{"formula": "Tl2Sn2S3", "sg": "C2/c, no. 15", "case": "(100) surface plane, half a plane of S termination above TlSn, from the bulk band edges", "xc": "r2SCAN+rVV10", "conduction band minimum below the vacuum level [eV]": 4.3}
{"formula": "NbWRu6Si4", "sg": "I4/mmm", "case": "-0.5% uniaxial strain along [001]", "xc": "GGA-PBEsol", "average transverse strain [%]": 0.155}
{"formula": "BaSr2CrF8", "sg": "P-1, no. 2", "xc": "r2SCAN+U", "magnetization [T]": 0.24}
{"formula": "C8H10FeN4O6S2", "sg": "P-1, no. 2", "xc": "r2SCAN+rVV10", "energy above the hull (EAH) [meV/atom]": 129, "atomization energy per atom [eV/atom]": 4.82, "ρ [g/cm³]": 2.08}
{"formula": "Ta2PtPd", "sg": "Amm2, no. 38", "xc": "HSE", "remark": "without LO-TO splitting", "ω_max(Γ) [cm⁻¹]": 207}
{"formula": "Ta4NiGa", "sg": "P4/mcc, no. 124", "case": "(111) surface plane, spin-paired calculation", "xc": "r²SCAN", "E_surf [J m-2]": 2.8}
{"formula": "CaFeIr", "sg": "Imma, no. 74", "xc": "r²SCAN", "modulus of rigidity [GPa]": 50.9, "Young's modulus [GPa]": 134, "Poisson ratio (ν)": 0.31, "ρ [g/cm³]": 9.19, "bulk modulus under hydrostatic loading [GPa]": 118, "universal elastic anisotropy index": 0.30}
{"formula": "ordered In0.4Al0.6P0.8Sb0.2", "sg": "R3m, no. 160", "case": "(11-20) biaxial strain, ε = -1%", "xc": "DSH", "theoretical minimum direct band gap [eV]": 1.345}